First-principles data

Calculations on orthorhombic CsCu2Cl3 (Cmcm, no. 63) with DFT-HSE06 yield a unit cell volume of 677.0 Å³, a number of atoms in the cell of 24 and a volume per atom of 28.21 Å³.
Calculations on tetragonal Co4Al3Ge (P4/mmm, no. 123) with HISS (remark: doubtful) yield a unit cell volume (Z = 1) of 92.05 Å³.
Calculations on triclinic CuHg2GaSe3S (P1, no. 1) with PET-OMAD-S (machine-learned potential) yield a unit cell volume (8 atoms) of 191.5 Å³.
Calculations on trigonal Te2Se (P3m1, no. 156) with optB86b-vdW yield a unit cell volume (3 atoms) of 87.78 Å³.
With DFT-r2SCAN, we obtain for monoclinic K4TlInCl6 (C2/m, no. 12) a unit cell volume of 762.7 Å³ and a number of formula units Z of 2.
Calculations on orthorhombic Fe2CoCu (Pmmm, no. 47) with DFT (LDA) yield a unit cell volume (Z = 1) of 41.90 Å³ and a volume per atom of 10.47 Å³.
With DFT-r2SCAN, we obtain for moganite (silica) (C2/c, no. 15) a unit cell volume (36 atoms) of 455.5 Å³ and a volume per atom of 12.65 Å³.
Calculations on trigonal Ga3Al3P4As2 (P3m1, no. 156) with DFT-HSE06 yield a unit cell volume (12 atoms) of 255.1 Å³.
Calculations on trigonal Cr3N4 (P-3m1, no. 164) with DFT-r2SCAN yield a unit cell volume (14 atoms) of 120.3 Å³.
Calculations on CdZn5Se4TeS (P3) with DFT-r2SCAN yield a unit cell volume (Z = 1) of 286.1 Å³.
With DFT-r2SCAN, we obtain for LaTi2CoIr (Cmcm) a unit cell volume (Z = 4) of 375.4 Å³.
Calculations on tetragonal Ba2Ag2SeTeBr2 (P4mm, no. 99) with PET-MAD-S 1.6+D3(BJ) (machine-learned potential) yield a unit cell volume of 232.1 Å³, a number of formula units Z of 1 and a volume per atom of 29.02 Å³.
Calculations on tetragonal TlPbSeBr (P4/mmm, no. 123) with optB86b-vdW yield a unit cell volume of 127.5 Å³ and a number of formula units Z of 1.
With DFT-r2SCAN, we obtain for CsTiBO4 (F-43m) a unit cell volume of 440.2 Å³ and a number of formula units Z of 4.
Calculations on ZnMnSb2 (P4/nmm) with DFT-PBEsol (remark: not the ground state) yield a unit cell volume of 164.2 Å³ and a number of atoms in the cell of 8.
Calculations on delta′-NbN (P63/mmc) with DFT-PBE yield a unit cell volume (Z = 2) of 42.85 Å³.